First-principles data

PuHBr4 (P-1) by r2SCAN+rVV10 -> effective mass of electrons 9.80 mₑ
Cu2MgSiTe4 (I-42m, #121) by HSE06 with spin–orbit coupling -> undoped a-axis Seebeck coefficient at 900 K -82 μV K⁻¹, thermoelectric power of the undoped crystal parallel to the c axis at 900 K 244 μV K⁻¹
CsSnIF2 (Pm, #6) by r2SCAN+rVV10 -> electron effective mass along a direction 8° from [001] 0.34 mₑ, electron effective mass along [010] 2.3 mₑ, electron effective mass m* along a direction tilted 8° from the reciprocal axis a* 7.4 mₑ
C11H19N4O4P (P-1, #2) by DFT (r2SCAN) -> r2SCAN band gap without spin-orbit coupling 4.38 eV